## Co4FeCr3 (I4/mmm)
DFT-r2SCAN results
Co–Co nearest-neighbor distance: 2.48 Å
Cr–Fe nearest-neighbor distance: 2.48 Å
Cr–Cr nearest-neighbor distance: 2.49 Å

## ordered CdS0.5Te0.5(100) surface (Pmn21), 6.5 Å thick
DFT-HSE06 results
E_vac − E_VBM: 6.08 eV